compound & symmetry & theory & remark & result \\
\hline
Ti$_{2}$MnNiSi$_{2}$ & P2$_{1}$/m & r²SCAN+rVV10 & - & density 5.48 g/cm³; energy above competing phases 10 meV/atom; cohesive energy 5.41 eV/atom; states at Fermi level 0.41 per eV per atom \\
Al-Zr-Hf-O glass (cation ratio Al:Zr:Hf = 44:34:22) & - & r²SCAN+rVV10 & a learned potential made the glass & density 5.726 g/cm³; Young's modulus 153.390 GPa; mean coordination of the cations 5.739; mean bond length 2.016 Å; formation energy -3.504 eV/atom \\
Al-doped SiO$_{2}$ glass (15 cation % Al) & - & r²SCAN+rVV10 & a learned potential made the glass & density 2.341 g/cm³; Young's modulus 73.5 GPa; mean coordination of the cations 4.02; mean bond length 1.636 Å; formation energy -2.98 eV/atom \\
CaFe2Si2 & I4/mmm & r2SCAN & - & density 4.37 g/cm³; energy above competing phases 33 meV/atom; cohesive energy 4.50 eV/atom; states at Fermi level 0.37 per eV per atom \\
BeSiS$_{3}$ & I-42d & r²SCAN+rVV10 & - & density 2.47 g/cm³; energy above competing phases 41 meV/atom; cohesive energy 4.48 eV/atom \\
Pb$_{2}$HgSSe$_{2}$ & Imm2 & r2SCAN & - & density 8.387 g/cm³; mean distance to the nearest neighbour 2.905 Å; lattice constant a 4.203 Å; lattice constant b 6.051 Å; lattice constant c 12.53 Å; mean distance from the Hg site to its 6 nearest neighbours 2.901 Å \\
Ca4PAsO & I4mm & r2SCAN & - & density 3.005 g/cm³; mean distance to the nearest neighbour 2.554 Å; lattice constant a 4.521 Å; lattice constant c 15.26 Å; mean distance from the As site to its 9 nearest neighbours 3.149 Å \\
MoGa2Si & P21/c & r2SCAN & - & density 5.94 g/cm³; energy above competing phases 265 meV/atom; cohesive energy 4.02 eV/atom; states at Fermi level 0.29 per eV per atom \\
Dy$_{2}$Mn$_{3}$Co$_{7}$ & P-3m1 & r2SCAN & - & density 8.81 g/cm³; energy above competing phases 70 meV/atom; states at Fermi level 0.52 per eV per atom \\
Ta-Y-Zr-O glass (cation ratio Ta:Y:Zr = 54:29:17) & - & r²SCAN+rVV10 & a learned potential made the glass & density 7.040 g/cm³; Young's modulus 108.720 GPa; mean coordination of the cations 6.289; mean bond length 2.114 Å; formation energy -3.389 eV/atom \\
Ga8RhO12F3 & P-3 & r²SCAN+rVV10 & - & density 6.19 g/cm³; energy above competing phases 41 meV/atom; cohesive energy 4.86 eV/atom \\
Sc$_{6}$CoSb$_{2}$ & P-62m & PBEsol & - & density 5.02 g/cm³; energy above competing phases 16 meV/atom; states at Fermi level 1.30 per eV per atom \\